r2SCAN with HSE06 band edges run on Sr2TaN3 (C2/c), N vacancy, site 8f at 0.17 0.34 0.37, in the growth that favours it most (remark: further charges may be stable) finished: energy of defect formation with the Fermi level at the gap centre = 0.28 eV
Boltzmann equation in r2SCAN run on ZnAl2GeN4 (P-42m), temperature: 300, grain: 20 finished: average κL at 300 K (BTE, r2SCAN) = 87.52 W/(m·K), minimum principal component of κph(300 K) from the BTE at the r²SCAN level = 75.62 W/(m·K), lattice thermal conductivity anisotropy ratio κ_max/κ_min at 300 K (BTE, r2SCAN) = 1.24, mean relative phonon linewidth at 300 K (BTE, r2SCAN) = 0.38 %, Wigner coherence term as a fraction of the total lattice thermal conductivity at 300 K (r2SCAN, Boltzmann transport) = 0.17 %, isotropically averaged lattice contribution to the thermal conductivity for a crystallite size of 20 nm at 300 K (DFT, r2SCAN) = 12.4 W/(m·K)
r2SCAN+rVV10 run on La6PtZn5 (#65), (100) surface plane, 7.8 Å thick film (remark: doubtful: it includes the strain energy of another functional's geometry) finished: γ_surf = 1.01 J/m²
r2SCAN+rVV10 run on Au4In2Bi3 (C2/m) finished: spectral width of the hyperbolic regime = 0.00 eV, avg. Im ε_inter for λ from 800 to 2500 nm = 61
r²SCAN run on Y2AsBi (#123), at the lattice parameters of Y2AsSb finished: average nearest-neighbor distance ⟨dNN⟩ = 3.014 Å, mean Bi-site bond distance (CN = 6) = 3.015 Å
r2SCAN+rVV10 run on Rb12NpO7 (R-3) finished: mean atoms-in-molecules (AIM) basin volume for Rb = 49.9 Å^3, mean atoms-in-molecules (AIM) basin volume for Np = 14.3 Å^3, mean atoms-in-molecules (AIM) basin volume for O = 19.8 Å^3
r2SCAN+D4 run on BiSb2As (#160) finished: net magnetization = 0.00 Bohr magnetons per atom
r²SCAN run on BaZnBe2(BO3)2F2 (P-3) (remark: without LO-TO splitting) finished: highest Γ-point phonon frequency = 1254 1/cm